Computed values

When cubic Nb3Sn is calculated with DFT-PBEsol, the c33 is 232 GPa, the c44 is 33.8 GPa and the c66 is 33.8 GPa. Experiment gives it a C44 of 39.6 GPa (single crystal, 300 K, 24.5 at.% Sn, ultrasonic).

When Ca2IrO4 (Cmmm) is calculated with DFT-r2SCAN, the net magnetization is 0.0 Bohr magnetons per atom.

We ran DFT-HSE06 on K2MnCl4Br2 (I4/mmm) (+2.4% biaxial strain in the (001) plane) (remark: without LO-TO splitting) and found that its highest-frequency Γ mode without LO–TO splitting is 355 cm⁻¹.

When HfZrO4 (P21) is calculated with DFT-r2SCAN, the mean atomic volume is 11 A^3/atom.

We ran r²SCAN+U on ZnNiScO4 (C2/c) and found that its Néel temperature is 37 K, its mean-field estimate of the ordering temperature is 46 K, its paramagnetic Curie temperature θ_p is 42 K, its total magnon bandwidth W_mag is 44 meV, its maximum spin-wave velocity is 3.1 km s⁻¹ and its min. magnon speed is 2.1 km s⁻¹.

We ran DFT-r2SCAN on YBiO3 (R3c) and found that its upper limit of the phonon spectrum is 609 cm⁻¹, its average phonon wavenumber is 274 cm⁻¹, its θ_D (from mean phonon frequency) is 526 K, its width of the widest forbidden frequency range between phonon bands is 31 cm⁻¹, its E_ZPE is 51.0 meV atom⁻¹ and its heat capacity per unit mass at constant volume and 298 K is 0.303 J/(g K).

When Ba2In3Ge2 (C2/m) is calculated with DFT-r2SCAN (remark: metallic, and in good metals electrons carry most of the heat), the bulk modulus divided by modulus of rigidity is 1.98, the v_l is 3.05 km s⁻¹, the v_t is 1.68 km s⁻¹, the Debye-averaged speed of sound is 1.87 km s⁻¹, the Debye characteristic temperature is 180 K and the minimum lattice contribution to the thermal conductivity is 0.37 W/mK.

When LiZn2GaSe4 (I-42m) is calculated with PBEsol+U, the directional harmonic mean hole mass ⟨1/m_h*⟩⁻¹ is 0.378 m₀.